1. CrSb2Se4 (space group C2/m, monoclinic): r2SCAN+rVV10 nearest neighbours (Cr–Se) 2.54 Å, nearest neighbours (Sb–Se) 2.63 Å
2. Ba3Y2F12 (space group P4/mbm, tetragonal): DFT-r2SCAN nearest neighbours (Y–F) 2.19 Å, nearest neighbours (Ba–F) 2.66 Å
3. Fe4CoRh3 (space group P4/mmm, tetragonal): DFT-r2SCAN nearest neighbours (Fe–Co) 2.49 Å, nearest neighbours (Fe–Rh) 2.58 Å
4. RbLiMgO2 (space group C2/m, monoclinic): DFT-r2SCAN nearest neighbours (Li–O) 1.92 Å, nearest neighbours (Mg–O) 1.97 Å, nearest neighbours (Rb–O) 3.03 Å